Crystal & Symmetry & Method & Result \\
\hline
K6PaO6 & R-3 & r2SCAN & computed least direct gap 0.17 eV; computed band gap with spin-orbit coupling 0.11 eV \\
K$_8$ZnTl$_{10}$ & P4/nnc & HSE06 & computed least direct gap 0.35 eV \\